Computed values

compound & symmetry & functional & result \\
\hline
Ag2AuSiSe4 & I-42m & r2SCAN+rVV10 & band centre from the Fermi level (filled shells, Se 4p) -3.28 eV \\
luzonite (Cu$_3$AsS$_4$) & - & r²SCAN & band centre from the Fermi level (filled shells, S 3p) -4.55 eV \\